Simulation summary

Formula  Space group  Case  Theory  Remark  Result
Sr4YSc7O16  Pm  at 4 GPa  B1WC  -  theoretical E$_g$ 4.95 eV
hexagonal TaNbGaC  P6$_3$mc  -  r2SCAN  -  bulk resistivity times mean free path along the axis where the product is largest 31.7 ×10⁻¹⁶ Ω m²
hexagonal LuZn$_3$N$_3$  P6$_3$/mmc  -  r2SCAN  -  magnetization M 0.00 μB/atom
Sr2HfO4  Pbam  -  PBEsol  -  softest optical mode frequency at q = 0 (negative if unstable) 59.96 1/cm; average κ$_L$ at 300 K 6.663 W/m·K; average lattice thermal conductivity of the isotopically pure crystal at 300 K 6.681 W/m·K
monoclinic FeCSi  C2/m  antiferromagnetic order between adjacent (010) planes  TM  -  maximum local spin moment 0.631 Bohr magnetons
tetragonal HgCdSi$_2$As$_4$  I$\bar{4}$  -  r2SCAN  -  rigidity modulus 35 GPa; modulus of elasticity in tension 89 GPa
tetragonal Zr$_2$RuPtSb$_2$  I$\bar{4}$2d  -  r2SCAN  -  Zr root mean square displacement (1D RMSD) at 0 K 0.034 Å; Ru root mean square displacement (1D RMSD) at 0 K 0.032 Å; Pt root mean square displacement (1D RMSD) at 0 K 0.029 Å; Sb root mean square displacement (1D RMSD) at 0 K 0.032 Å
orthorhombic Ba$_2$CrO$_4$  Pnma  neutral O monovacancy, under oxygen-rich conditions, 8d position at fractional coordinates 0.19, 0.0, 0.65  r²SCAN+U  -  change in total magnetization 0.0 Bohr magnetons
MgCu2As2  I4/mmm  -  r2SCAN  -  DOS(E$_F$) 0.35 per eV per atom
SrNiAs2  Cmcm  (001) surface, no spin  r²SCAN+rVV10  -  WF 3.66 eV
orthorhombic ZnBe$_2$S$_3$  Fdd2  Be monovacancy, Wyckoff position 8a (0, 0, 0.5)  r²SCAN with HSE06 band edges  further charges may be stable  transition level (2+/0) above E$_v$ 0.58 eV; transition level (2+/0) below E$_c$ 3.52 eV; double acceptor level (-/2-) above E$_v$ 1.53 eV; double acceptor level (-/2-) below E$_c$ 2.57 eV
Fd-3m LiGa(111) on Fddd TiSi2(111), fit 4  -  -  r²SCAN+rVV10  -  interface separation energy 1.38 J/m^2; shortest interfacial contact distance 2.49 Å; contact potential difference Φ(LiGa) − Φ(TiSi$_2$) -1.41 eV
Mg30CoVO32  P4/mmm  -  r²SCAN+U shifted to the HSE06 gap  -  theoretical energy difference ΔE (absorption onset minus band gap) 0.02 eV; direct absorption onset at α = 10 μm⁻¹ 2.49 eV; direct contribution to the absorption coefficient at 589 nm 0.00 per μm; ideal PCE at 0.5 μm absorber thickness (direct transitions only) 3.4 %
trigonal Ba$_3$MgNb$_2$O$_9$  P$\bar{3}$m1  Ba monovacancy, Wyckoff position 2d (1/3, 2/3, 0.33), most favorable growth conditions for the defect  r²SCAN with HSE06 band edges  -  ΔE$_f$(q = +2) with the Fermi energy at the VBM 2.70 eV; ΔE$_f$(q = +1) with the Fermi energy at the VBM 3.06 eV; ΔE$_f$(q = -1) with the Fermi energy at the VBM 4.31 eV; ΔE$_f$(q = -2) with the Fermi energy at the VBM 5.06 eV
Ca3Ni8Pt  R-3m  -  r2SCAN  -  average QTAIM atomic volume of Ca 12.3 Å^3; average QTAIM atomic volume of Ni 14.4 Å^3; average QTAIM atomic volume of Pt 23.3 Å^3
rhombohedral La$_2$Mg$_{16}$Rh  R3m  -  r2SCAN  -  mean net atomic charge of La from Bader analysis 1.18 e; mean net atomic charge of Rh from Bader analysis -3.52 e
monoclinic Y$_4$FeAg  C2/c  -  r2SCAN  -  nearest-neighbour Y–Fe distance 2.79 Å; nearest-neighbour Y–Ag distance 3.05 Å
ScZn12  I4/mmm  -  r2SCAN  -  magnetization M 0.00 μB/atom
ZnSe  R3m  -  r2SCAN  -  vibrational contribution to the free energy at 50 K 28 meV/atom; vibrational contribution to the free energy at 100 K 23 meV/atom; vibrational contribution to the free energy at 200 K 2 meV/atom; vibrational contribution to the free energy at 298 K -31 meV/atom; vibrational contribution to the free energy at 600 K -174 meV/atom; vibrational contribution to the free energy at 1000 K -423 meV/atom
I4/m CsAgO(101)/I4$_1$/amd BaCu$_2$O$_2$(100)  -  -  r²SCAN+rVV10  -  interface separation energy 0.68 J/m^2; shortest interfacial contact distance 1.88 Å; interface dipole Δ -1.96 eV
Mg2In3Sn4  C2/m  -  r2SCAN  -  wavelength of the reflectance dip 630 nm; R at the reflectance dip 74 %
tetragonal La$_2$ScCu$_3$Ge$_4$  P$\bar{4}$m2  -  r2SCAN  -  DOS(E$_F$) 0.14 per eV per atom
tetragonal Ba$_3$Ge$_2$  P4/mbm  -  r2SCAN  -  DOS(E$_F$) 0.74 per eV per atom
orthorhombic NiAg$_2$Zn$_3$  Cmmm  -  r2SCAN  -  bulk resistivity times mean free path along the axis where the product is largest 8.77 ×10⁻¹⁶ Ω m²